First-principles data

* TaW₈ (space group I4/mmm): revTPSS unit cell volume (18 atoms) 284.9 Å³
* SrNiSi (space group P4/nmm): HISS conventional cell volume (6 atoms) 143.8 Å³
* SnGe₂O₆ (space group C2): PBE unit-cell volume (18 atoms) 282.1 Å³, volume per atom 15.67 Å³
* KInS₂ (space group R3̄m): PBEsol unit cell volume (hexagonal axes) 282.3 Å³, number of formula units Z 3
* CsLiZnO₂ (space group I4̄m2): LDA volume of the unit cell 141.3 Å³, number of formula units Z 2
* Ta₂O₅ (space group Cmmm): PET-OMAD-S (machine-learned potential) unit cell volume (Z = 2) 192.9 Å³
* ErNbSi (space group P4/nmm): HSE06 (remark: doubtful: the run may have ended in a false, metastable or unconverged electronic or spin state) unit-cell volume (6 atoms) 128.7 Å³
* Pt₄TeS₃ (space group Pm): r2SCAN+rVV10 volume of the conventional unit cell (8 atoms) 162.1 Å³
* Pt₂Pd₃Li (space group P4/mmm): r2SCAN volume of the unit cell 86.53 Å³, number of formula units Z 1, volume per atom 14.42 Å³
* Pt5Ni2 (space group I4/mmm): HSE06 (remark: doubtful: the cells may be in different spin or electronic states, so their differences needn't come from the stated change) unit cell volume 198.6 Å³, number of atoms in the cell 14
* C₁₅H₁₀ClNO₄S (space group P1̄): r2SCAN+rVV10 cell volume V (Z = 2) 666.9 Å³
* Ce₂CuMnS₅ (space group Cmc2₁): r2SCAN unit cell volume 718.6 Å³, number of atoms in the cell 36, volume per atom 19.96 Å³
* Mn2Th4Sb3N4 (space group I4/mmm): r2SCAN unit cell volume 569.1 Å³, number of atoms in the cell 26
* In2GaPSb2 (space group I-4m2): r2SCAN unit cell volume 357.5 Å³, number of formula units Z 2, volume per atom 29.79 Å³
* Sr3Cu2O5 (space group Immm): MACE-MPA-0 (machine-learned potential) unit-cell volume 287.9 Å³, number of formula units Z 2, volume per atom 14.39 Å³
* RuIn₁₅Sb₁₆ (space group I4̄m2): r2SCAN+rVV10 volume of the unit cell 2175 Å³, number of formula units Z 2
* CsRbTe2 (space group Pmc21): LDA (remark: doubtful: it relaxed to a cell whose proportions differ from the given one's by over 8%) volume of the unit cell 303.1 Å³, number of formula units Z 2
* LaTaO4 (space group I41/a): SevenNet-l3i5+D3(BJ) (machine-learned potential) volume of the conventional unit cell 337.4 Å³, number of formula units Z 4
* Ba2AlBiO6 (space group Fm-3m): rMS-RPBEl unit cell volume (40 atoms) 555.6 Å³
* BaPdTe (space group P-6m2): r2SCAN+rVV10 volume of the unit cell 259.7 Å³, number of atoms in the cell 9
* Ba₂SrMgZn₂Se₆ (space group C2/m): PET-OMat-S (machine-learned potential) cell volume V 687.6 Å³, number of formula units Z 2
* Li2SrTaNbO7 (space group Cmmm): PBEsol volume of the conventional unit cell 563.4 Å³, number of atoms in the cell 48, volume per atom 11.74 Å³
* Cu₄Be₃Zn (space group P4/mmm): r2SCAN conventional cell volume 82.16 Å³, number of atoms in the cell 8, volume per atom 10.27 Å³
* In₂SbAs (space group P4̄m2): SevenNet-0 (machine-learned potential) volume of the unit cell 131.9 Å³, number of atoms in the cell 4
* Bi₂SeS₃ (space group Cm): HSE06+D3 unit cell volume 599.1 Å³, number of formula units Z 4, volume per atom 24.96 Å³
* Cd₂₄Be₇PdSe₃₂ (space group P4̄3m): r2SCAN+rVV10 cell volume (Z = 1) 1623 Å³
* Ba₃Ti₂O₇ (space group I4/mmm): r2SCAN unit-cell volume (24 atoms) 342.8 Å³
* TaNbN₂ (space group Imm2): PBE unit cell volume 87.07 Å³, number of formula units Z 2
* SrGe₂O₅ (space group Pbam): r2SCAN volume of the unit cell (32 atoms) 370.9 Å³
* beta-ZnP2 (space group P21/c): r2SCAN volume of the conventional unit cell 470.9 Å³, number of formula units Z 8
* Hf2ZrGe3Sb2Te (space group P4/nmm): r2SCAN+rVV10 volume of the unit cell (Z = 2) 374.9 Å³, volume per atom 20.83 Å³
* zinc-blende CdTe: r2SCAN+rVV10, at 300 K with vibrations unit-cell volume 278.5 Å³, number of formula units Z 4